Ge2N (P-3); r²SCAN; net moment: 0.00 μB/formula unit
La4Ni3PdO10 (#2); r²SCAN (remark: another spin order may be lower); net moment: 4.00 μB/formula unit
Ba3NiO5 (#140); r²SCAN; net moment: 4.00 μB/formula unit
LaPdAl3 (I4mm); r²SCAN; net moment: 0.00 μB/formula unit